Simulation summary

compound  symmetry  system  functional  surface electron affinity [eV]
monoclinic Hg$_3$ZrS$_2$Cl$_6$  P2$_1$/c, No. 14  (001) surface plane, outermost layer Hg, subsurface SCl, from the bulk band edges  r2SCAN+rVV10  4.1
tetragonal CdBeO$_2$  I$\bar{4}$2d, No. 122  (110) surface plane, outermost layer O, subsurface CdBe, from the bulk band edges  r²SCAN  4.2
Hf3SnS8  P2/m  sheet, 1 layer  r2SCAN+D3(BJ)  5.6
monoclinic Sr$_2$SnSbAs  P2$_1$/m, No. 11  (001) surface plane, outermost layer SrSb, subsurface Sn, from the bulk band edges  r2SCAN+rVV10  3.0
Cs2PSe5  P-1  (101) surface, ending in Cs over 3 Se, from the bulk band edges  r2SCAN+rVV10  2.6
rhombohedral Ba$_4$ZrO$_6$  R$\bar{3}$c, No. 167  (01$\bar{1}$2) surface plane, outermost layer O, subsurface 2 Ba, from the bulk band edges  r²SCAN  -0.7
monoclinic AlVO$_4$  C2/m, No. 12  (010) surface plane, outermost layer AlVO$_4$, subsurface AlVO$_4$, from the bulk band edges  HSE06  4.5
tetragonal GeSi$_3$  P$\bar{4}$m2, No. 115  (100) surface plane, d$_{slab}$ = 13.6 Å, hydrogen termination  HSE06  3.5
orthorhombic PbTi$_2$O$_5$  Pmmn, No. 59  (100) surface plane, 5.6 Å slab  HSE06  2.0
CuAu-ordered Ga$_2$AsP  -  (100) surface plane, outermost layer GaP, subsurface GaAs, from the bulk band edges  HSE06  3.6
triclinic Ge$_3$Si$_{13}$  P1, No. 1  ($\bar{2}$11) surface plane, outermost layer Ge$_2$Si$_6$, subsurface GeSi$_7$, from the bulk band edges  HSE06  4.1
orthorhombic K$_2$Na$_3$SiP$_3$  Pnma, No. 62  (100) surface plane, outermost layer K, subsurface Na, from the bulk band edges  r2SCAN+rVV10  1.5